formula & space group & method & result \\
\hline
CoBa2CsO4 & Cmcm & r2SCAN+U shifted to the HSE06 gap & long-wavelength refractive index 1.90; electronic part of the relative permittivity (εel) 3.61; refractive index n (λ = 589 nm) 1.96; optical birefringence (λ → ∞) 0.103; optical anisotropy Δn (589 nm) 0.133; Abbe number (νd) 17 \\
Pb3Cs2Br8 & C2/m & r2SCAN shifted to the HSE06 gap + SOC & long-wavelength refractive index 1.93; electronic part of the relative permittivity (εel) 3.74; refractive index n (λ = 589 nm) 2.03; optical birefringence (λ → ∞) 0.022; optical anisotropy Δn (589 nm) 0.030; Abbe number (νd) 13 \\
BiY3S6 & P21/m & r2SCAN shifted to the HSE06 gap & long-wavelength refractive index 2.71; electronic part of the relative permittivity (εel) 7.33; refractive index n (λ = 589 nm) 2.95; optical birefringence (λ → ∞) 0.067; optical anisotropy Δn (589 nm) 0.096; lowest photon energy with direct absorption coefficient α_dir ≥ 1 μm⁻¹ 2.87 eV \\
Ag2BAsS4 & Pmn21 & r2SCAN shifted to the HSE06 gap & long-wavelength refractive index 2.96; electronic part of the relative permittivity (εel) 8.75; refractive index n (λ = 589 nm) 3.63; optical birefringence (λ → ∞) 0.757; optical anisotropy Δn (589 nm) 1.703; lowest photon energy with direct absorption coefficient α_dir ≥ 1 μm⁻¹ 2.05 eV \\
MoSn2KF8 & P-1 & r2SCAN+U shifted to the HSE06 gap & long-wavelength refractive index 1.76; electronic part of the relative permittivity (εel) 3.10; refractive index n (λ = 589 nm) 1.83; optical birefringence (λ → ∞) 0.208; optical anisotropy Δn (589 nm) 0.290; Abbe number (νd) 15 \\
LaP5 (lanthanum pentaphosphide) & P21/m & r2SCAN shifted to the HSE06 gap & long-wavelength refractive index 3.37; electronic part of the relative permittivity (εel) 11.3; refractive index n (λ = 589 nm) 3.85; optical birefringence (λ → ∞) 0.155; optical anisotropy Δn (589 nm) 0.120; lowest photon energy with direct absorption coefficient α_dir ≥ 1 μm⁻¹ 0.91 eV \\
UCa2Tl3Se6 & C2/m & r2SCAN+rVV10 shifted to the HSE06 gap & long-wavelength refractive index 2.73; electronic part of the relative permittivity (εel) 7.47; refractive index n (λ = 589 nm) 3.29; optical birefringence (λ → ∞) 0.153; optical anisotropy Δn (589 nm) 0.230; lowest photon energy with direct absorption coefficient α_dir ≥ 1 μm⁻¹ 1.89 eV \\
Cs2O (dicesium oxide) & P-3m1 & r2SCAN+rVV10 shifted to the HSE06 gap & long-wavelength refractive index 2.01; electronic part of the relative permittivity (εel) 4.03; refractive index n (λ = 589 nm) 2.15; optical birefringence (λ → ∞) 0.007; optical anisotropy Δn (589 nm) 0.009; lowest photon energy with direct absorption coefficient α_dir ≥ 1 μm⁻¹ 2.81 eV \\